Computed values

halite (ClNa) | PET-MAD-S 1.6+D3(BJ) (machine-learned potential) | volume of the unit cell 171.1 Å³ | number of atoms in the cell 8
half-Heusler TiPtSn (F-43m) | GAM | volume of the conventional unit cell 246.8 Å³ | number of atoms in the cell 12
Cd<sub>2</sub>InO<sub>6</sub>Sb (R3) | r2SCAN meta-GGA | unit cell volume (hexagonal axes, Z = 3) 377.8 Å³
calcite-type GaBO3 (R-3c) | DFT (PBEsol) | cell volume V (hexagonal axes, Z = 6) 262.5 Å³